Simulation summary

We ran PBEsol on ScVAlAs [Pmn21] and found that its conventional cell volume (Z = 2) is 130.1 Å³. We ran PBEsol on MgW4Ir5 [P4/mmm] and found that its cell volume (10 atoms) is 147.6 Å³.